Calculated properties

TiCu7Au2 (C2/m, monoclinic) was studied in SG4 (remark: doubtful: it includes the strain energy of another functional's geometry), where its heat of formation equals -0.07 eV per atom.
V5Al (Cmmm) was studied in optB88-vdW, where its heat of formation equals -0.10 eV per atom.
Within r2SCAN+rVV10, C8H34Co4N4O18P6 (P-1, triclinic) is found to have a heat of formation of -0.88 eV per atom.
ScPt5P (P4/mmm, tetragonal) was studied in WC (remark: doubtful: it includes the strain energy of another functional's geometry), where its heat of formation equals -0.86 eV per atom.
Rh2PtZn (I-4m2, tetragonal) was studied in r2SCAN, where its heat of formation equals -0.27 eV per atom.
LaO2 (Amm2, orthorhombic) was studied in r2SCAN, where its heat of formation equals -3.07 eV per atom.
Within r2SCAN, Sc4CoPt (C2/c, monoclinic) is found to have a heat of formation of -0.56 eV per atom.
Within PET-OMAD-S (machine-learned potential), Mg2PbHg9S6Te6 (Cm) is found to have a heat of formation of -0.25 eV per atom.
Within r2SCAN+rVV10, C16H16Cl2O2Sn (Cc, monoclinic) is found to have a heat of formation of -0.14 eV per atom.
Within r2SCAN, PrNi9In2 (P4/mbm, tetragonal) is found to have a heat of formation of -0.19 eV per atom.
Within r2SCAN, SrSc2HfO6 (P-3m1, trigonal) is found to have a heat of formation of -3.58 eV per atom.
La4Co2Sn5 (C2/m, monoclinic) was studied in r2SCAN, where its heat of formation equals -0.66 eV per atom.
Within r2SCAN, KMn4IrAs2 (P4/mmm, tetragonal) is found to have a heat of formation of -0.43 eV per atom.
TiZr3SSe7 (P3m1, trigonal) was studied in r2SCAN+D3(BJ), where its heat of formation equals -1.53 eV per atom.
SrIn2I4 (C2/m, monoclinic) was studied in r2SCAN+rVV10, where its heat of formation equals -1.09 eV per atom.
TiTaFe2 (Fm-3m, cubic) was studied in r2SCAN, where its heat of formation equals -0.14 eV per atom.
ScPdAg2 (Pmmn, orthorhombic) was studied in r2SCAN, where its heat of formation equals -0.46 eV per atom.
Within r2SCAN, CsIrF6 (R-3, rhombohedral) is found to have a heat of formation of -2.16 eV per atom.
Fr2GeB4O9 (C2) was studied in r2SCAN, where its heat of formation equals -2.42 eV per atom.
Within r2SCAN, KY2NbO6 (C2/m, monoclinic) is found to have a heat of formation of -3.31 eV per atom.
Ti2Si3C5 (I-4m2, tetragonal) was studied in MACE-MPA-0 (machine-learned potential), where its heat of formation equals -0.15 eV per atom.
Within PBEsol, Na2AgTiF7 (Cm, monoclinic) is found to have a heat of formation of -2.70 eV per atom.
La2Br2Cl3 (C2/m, monoclinic) was studied in r2SCAN+rVV10, where its heat of formation equals -2.51 eV per atom.
In2NP (Pmm2) was studied in HSE06 (remark: doubtful: it includes the strain energy of another functional's geometry), where its heat of formation equals 0.01 eV per atom.
silver aluminum telluride (AgAlTe2) (Ibam, orthorhombic) was studied in r2SCAN+rVV10, where its heat of formation equals -0.35 eV per atom.
Ru5NiAl6 (P4/mmm, tetragonal) was studied in HSE06 (remark: doubtful: it includes the strain energy of another functional's geometry), where its heat of formation equals -0.83 eV per atom.
Within HSE06, LaHfPd2 (P4/mmm, tetragonal) (remark: doubtful: it includes the strain energy of another functional's geometry) is found to have a heat of formation of -0.80 eV per atom.
Within SCAN, CdHg3ZnSe5 (R3m, rhombohedral) (remark: doubtful: it includes the strain energy of another functional's geometry) is found to have a heat of formation of -0.39 eV per atom.
ScCuGa2 (Cmcm, orthorhombic) was studied in r2SCAN, where its heat of formation equals -0.52 eV per atom.
GdNi2Sn2 (P4/nmm, tetragonal) was studied in r2SCAN, where its heat of formation equals -0.50 eV per atom.
Cs4ZnAs2 (R-3m, rhombohedral) was studied in HSE06, where its heat of formation equals -0.50 eV per atom.
Ca3GaBi3 (Pnma, orthorhombic) was studied in r2SCAN+rVV10, where its heat of formation equals -0.82 eV per atom.